DFT results

Compound & Symmetry & System & Functional & r2SCAN BTE lattice thermal conductivity along c at 300 K [W/m·K] \\
\hline
Ag$_2$ZnGeTe$_4$ & Pc, no. 7 & temperature: 300 & r²SCAN+rVV10 & 0.94 \\
CeHf7O16 & P1 & temperature: 300 & r²SCAN & 6.19 \\
AgCuAl2Te4 & I-42m & temperature: 300 & r²SCAN & 3.01 \\
Cu$_2$TiSe$_3$ & Pmmn, no. 59 & temperature: 300 & r²SCAN+rVV10 & 1.00 \\